Computed values

Within r2SCAN+U, RbMn4(PO4)3 [Pnnm] is found to have a magnetic moment of 0.00 μB/formula unit.

Sr2SbI [Fd-3m, cubic] was studied in r2SCAN+rVV10, where its net magnetic moment equals 0.00 μB per formula unit.

Within r2SCAN, CsRbTlAlS4 [C2, monoclinic] is found to have a magnetic moment of 0.00 μB/formula unit.

Ir2Pt2B [P63/mmc] was studied in r2SCAN, where its total spin moment per formula unit equals 0.00 μB.

Sc2InS [P63/mmc] was studied in r2SCAN, where its total magnetic moment equals 0.00 μB/formula unit.

L21 Ni2VGa was studied in B3LYP, where its magnetic moment equals 0.27 μB per formula unit.

Within PBEsol, DyFeNi4 intermetallic [P-6m2, hexagonal] (remark: another spin order may be lower) is found to have a magnetic moment per formula unit of 8.68 μB.

Within r2SCAN+U+rVV10, Cr2Ru2O11 (chromium ruthenium oxide) [P-1, triclinic] is found to have a total magnetic moment of 0.00 μB/formula unit.